Calculated properties

Compound	Symmetry	System	Method	Phonon-limited resistivity at 300 K [μΩ cm]
GaIr2Sr2Si	P4mm, no. 99	on the lattice of Sr2Ir2GaGe	DFT-r2SCAN	33.4
NiCu	R-3m	-	DFT-PBEsol	11.0
SnNb	P213, no. 198	-	DFT-PBEsol	36.1
Y3Ir2In3	P-62m	-	PBEsol with spin–orbit coupling	66.0
Al6IrLa	P4/mmm, no. 123	-	DFT-r2SCAN	18.4
SnZnAu2Sr	I-4m2, no. 119	-	DFT-PBEsol	27.3
PdLaSiN	P4/nmm, no. 129	-	DFT-PBEsol	28.0
HgSb2	P-3m1	-	PBEsol with spin–orbit coupling	23.0
CrTaP	Pnma, no. 62	-	DFT-PBEsol	63.0
ZnCuSrBa	R3m, no. 160	-	DFT-PBEsol	29.9
CsCl-type OsTi	-	-	DFT-r2SCAN	4.3
Ga2Cu2MgSr	P-3m1, no. 164	-	DFT-PBEsol	12.6
Ir8Ni	I4/mmm, no. 139	-	DFT-r2SCAN	15.0
Cu5Mg	P6/mmm, no. 191	-	DFT-PBEsol	6.3
Au3IrLa2Ge4	P4mm, no. 99	-	DFT-r2SCAN	29.0
Al2V3HfC2	P3m1, no. 156	-	DFT-r2SCAN	31.3